First-principles data

When MgFe2O4 (spinel, Fd-3m) is measured, the saturation moment per atom is 0.157 μB (0 K). MgFe$_{2}$O$_{4}$ in Cmcm was studied in r2SCAN+U, where its magnetic moment per atom equals 0.00 Bohr magnetons per atom.